Calculated properties

Formula & Symmetry & Method & Result \\
\hline
HI₃Rb₄ & Cmmm & DFT-PBEsol & conventional cell volume (16 atoms) 705.8 Å³ \\
PtS₆Se₂Zr₃ & C2/m & r²SCAN+rVV10 & conventional cell volume 536.1 Å³; number of formula units Z 2 \\
tin(IV) oxide (SnO₂) & P6₃/mmc & DFT-PBEsol & conventional cell volume (Z = 4) 346.0 Å³; volume per atom 28.83 Å³ \\
VO2 & I4/mmm & DFT-PBEsol & conventional cell volume 555.1 Å³; number of formula units Z 8 \\
AgCu2In4 & R-3m & r²SCAN+SOC & conventional cell volume (hexagonal axes) 434.7 Å³; number of atoms in the cell 21; volume per atom 20.70 Å³ \\
Li₂O₆PTa & R3 & SevenNet-0 (machine-learned potential) & conventional cell volume (hexagonal axes) 272.5 Å³; number of formula units Z 3 \\
palmierite-type K₂Mo₂O₈Pb & - & DFT-HSE06 & conventional cell volume (hexagonal axes) 667.5 Å³; number of atoms in the cell 39; volume per atom 17.12 Å³ \\
AlN₂P & Pmma & rev-vdW-DF2 & conventional cell volume (Z = 2) 93.83 Å³ \\
Ag₂AuIn & P4/mmm & DFT-PBEsol & conventional cell volume (Z = 1) 72.31 Å³; volume per atom 18.08 Å³ \\
AlBGa₄N₄Sb₂ & Cm & optB88-vdW & conventional cell volume 374.9 Å³; number of formula units Z 2; volume per atom 15.62 Å³ \\
CdHg₃Mg₄S₂Se₆ & Cm & DFT-r2SCAN & conventional cell volume 861.6 Å³; number of formula units Z 2; volume per atom 26.93 Å³ \\
Al₁₁Mg₁₇Si & Cm & DFT-r2SCAN & conventional cell volume (Z = 2) 1137 Å³ \\
BCSc₁₀ & C2/m & DFT-PBEsol & conventional cell volume 506.8 Å³; number of atoms in the cell 24 \\
C₂GeSi₁₁ & R3m & DFT-HSE06 & conventional cell volume (hexagonal axes) 728.8 Å³; number of formula units Z 3; volume per atom 17.35 Å³ \\
uranium boron carbide (UBC) & Cmcm & DFT-r2SCAN & conventional cell volume 145.8 Å³; number of formula units Z 4 \\
BaCa₄O₆Sr & C2/m & DFT-PBEsol & conventional cell volume 367.5 Å³; number of atoms in the cell 24; volume per atom 15.31 Å³ \\
Lu₂O₇Zr₂ pyrochlore & - & DFT-PBEsol & conventional cell volume (88 atoms) 1108 Å³; volume per atom 12.59 Å³ \\
PtS₅SeSnZr & Cm & rev-vdW-DF2 & conventional cell volume (18 atoms) 393.0 Å³ \\
CaOS₂V & P1̄ & DFT-r2SCAN & conventional cell volume (20 atoms) 325.8 Å³ \\
KS₂Sb & C2/c & DFT-PBE & conventional cell volume (16 atoms) 499.4 Å³ \\
2H-BaNiO3 & P63/mmc & DFT-r2SCAN & conventional cell volume 132.1 Å³; number of atoms in the cell 10; volume per atom 13.21 Å³ \\
InAl3N4 & Pmn21 & DFT-HSE06 & conventional cell volume 183.4 Å³; number of formula units Z 2 \\
lead diformate (Pb(HCO₂)₂) & Fmm2 & DFT-r2SCAN & conventional cell volume (36 atoms) 541.1 Å³ \\
GeNiZn & Pmmm & DFT-r2SCAN & conventional cell volume 44.38 Å³; number of formula units Z 1 \\